Simulation summary

TlBi2Cl7 (P-1) / HSEsol / volume of the unit cell 584.6 Å³ / number of formula units Z 2